Computed values

Calculations on SrCaSi [P4/nmm] with r2SCAN+rVV10 yield a magnetic moment of 0.00 μB per formula unit.

With DFT (r2SCAN), we obtain for tetragonal Sr15BiGe16O48 [I4mm] a magnetic moment per formula unit of 0.00 μB.

With DFT (r2SCAN), we obtain for hexagonal AcCd2 [P6/mmm] (remark: the magnetic order is undecided) a total magnetic moment per formula unit of 0.1 μB.

Calculations on trigonal Ba2TiVS6 [P-3m1] with DFT (PBE) yield a total magnetic moment of 0.23 μB/formula unit.

Calculations on CrNi2Pt [P4/mmm] with DFT (r2SCAN) yield a total magnetic moment per formula unit of 2.21 μB.

Calculations on CaIr2B2 [Fddd] with DFT (PBE) yield a net moment per formula unit of 0.00 μB.

With DFT (r2SCAN), we obtain for cubic HfZrNb4 [F-43m] a total magnetization per formula unit of 0.85 μB.

With PBE+U, we obtain for triclinic Sr2HfVO6 [P-1] a magnetic moment per formula unit of 0.00 μB.